DFT results

Calculations on InGa2I3 (I4/mmm) with hybrid DFT (HSE06) yield a computed band gap of 1.4 eV.